DFT results

Compound, Space group, Method, Result
SiGeS2, Cm, rVV10, unit-cell volume 187.7 Å³; number of formula units Z 2; volume per atom 23.47 Å³
Ba2ZrFeO6, Fm-3m, PET-OMat-S (machine-learned potential), volume of the unit cell 564.2 Å³; number of formula units Z 4
Li3SrSiO3N, P-1, r²SCAN, unit cell volume 393.5 Å³; number of atoms in the cell 36; volume per atom 10.93 Å³
orthorhombic Y-Zr-Bi compound YZr2Bi, Cmcm, r²SCAN, conventional cell volume (Z = 4) 419.2 Å³; volume per atom 26.20 Å³
tetragonal Mg-Y-Li compound MgY2Li, P4mm, PET-OMat-S (machine-learned potential), volume of the conventional unit cell 107.4 Å³; number of atoms in the cell 4
hexagonal RbBaCO3F, P-6m2, r²SCAN, cell volume (Z = 1) 133.6 Å³
hexagonal Sc-Ag compound ScAg5, P-62m, PBEsol, unit cell volume (6 atoms) 103.5 Å³
IrCu2, P-3m1, PET-OMat-S (machine-learned potential), cell volume V (Z = 1) 38.96 Å³
trigonal Hg2Cd2STe3, P3m1, HSE06, volume of the unit cell 263.1 Å³; number of atoms in the cell 8
cubic Y-Ga compound YGa6, Pm-3m, r²SCAN, unit cell volume 199.8 Å³; number of atoms in the cell 7
Cd2Sn2Sb3P, C2, PBEsol, volume of the conventional unit cell 506.4 Å³; number of formula units Z 2
tetragonal ScAgSe2 (scandium silver selenide), P-421m, PBEsol, unit cell volume 167.7 Å³; number of formula units Z 2; volume per atom 20.96 Å³
hexagonal ordered Mg0.5Zn1.5Ag, P6/mmm, rev-vdW-DF2, cell volume 103.7 Å³; number of atoms in the cell 6; volume per atom 17.29 Å³
orthorhombic Pd-Au-In compound PdAuIn, Imma, OFR2, unit-cell volume (12 atoms) 244.7 Å³
trigonal Hg3S2Se, P3m1, Stillinger-Weber (force field), conventional cell volume (Z = 1) 156.4 Å³
tetragonal SnPb2S3 (tin lead sulfide), I4/mmm, PBE, volume of the conventional unit cell (Z = 2) 317.8 Å³; volume per atom 26.48 Å³
B3 AlSb, -, r²SCAN, unit cell volume (8 atoms) 236.4 Å³
CoPt, P4/nmm, MEAM (force field), unit cell volume (4 atoms) 53.28 Å³
hexagonal LiB (lithium boride), P63/mmc, r²SCAN, volume of the conventional unit cell 43.29 Å³; number of formula units Z 2
orthorhombic V2W2O11 (vanadium tungsten oxide), Pbam, r²SCAN, cell volume V 435.0 Å³; number of formula units Z 2; volume per atom 14.50 Å³
cubic Sr3AsSb, Pm-3m, PBEsol, unit cell volume (Z = 1) 190.7 Å³; volume per atom 38.14 Å³
tetragonal Fe-Co-Mn-Ni compound Fe7Co5MnNi, P4mm, PET-OMat-S (machine-learned potential), cell volume V (Z = 1) 159.9 Å³
trigonal ordered Mg0.5Zn0.5O, P3m1, r²SCAN, unit cell volume (4 atoms) 47.24 Å³
orthorhombic Au-Cu-Sn compound AuCu2Sn, Pmmn, r²SCAN, unit cell volume 126.0 Å³; number of atoms in the cell 8; volume per atom 15.75 Å³